Calculated properties

GGA-PBEsol predicts that orthorhombic hafnium niobium germanide (HfNbGe₂) (Imm2, #44) has a lowest optical phonon at the zone centre (negative if imaginary) of 64.21 cm⁻¹. r²SCAN+rVV10 with HSE06 band edges gives interstitial Sn in 2H-SnS2 (P-3m1) (remark: further charges may be stable) a zero phonon line (electron capture at charge +3) of 1.58 eV, a relaxation energy (electron capture at charge +3) of 0.18 eV, a mean phonon energy (electron capture at charge +3) of 32 meV, a lower bound on the Huang Rhys factor (electron capture at charge +3) of 5.6 and an emission peak if radiative (electron capture at charge +3) of 1.40 eV. r²SCAN predicts that cubic ordered Zr₀.₇₅Ti₀.₂₅N (Pm3̄m, #221) has a daylight through a 10 nm film of 71 % and a mean interband ε2 from 800 to 2500 nm of 12. r²SCAN gives tetragonal niobium nickel arsenide (NbNi₇As₂) (I4/mmm, #139) a unscreened plasma energy of free electrons of 2.77 eV, a least unscreened plasma energy over polarisations of 1.86 eV, a lowest plasmon of 17.42 eV, a plasmonic quality −ε1/ε2 at 633 nm of 0.22, a sunlight absorbed by an opaque piece of 38 % and a daylight through a 10 nm film of 18 %.